Computed values

* Cu2Zn0.875Mg0.125SiS4 (Pmn21, #31), randomly mixed alloy: HSE06 gaps to the conduction edge at other points (near k = (0, 0, 0.4)) 3.04 eV, gaps to the conduction edge at other points (near k = (0, 0, 0.22)) 3.06 eV